Calculated properties

Compound; Space group; Theory; Result
TiIrO3; R3c; PET-OMat-S (machine-learned potential); unit cell volume (hexagonal axes, 30 atoms) 329.4 Å³
chalcopyrite MgGeP2; -; hybrid DFT (HSE06); "cell volume (Z = 4) 352.5 Å³; volume per atom 22.03 Å³"
Hf1 Si1 V1; P-62m; PET-OMat-S (machine-learned potential); "unit cell volume 144.8 Å³; number of atoms in the cell 9"
In2 N5 Sc2 Y1; Imm2; r2SCAN+rVV10; "unit cell volume 249.5 Å³; number of formula units Z 2"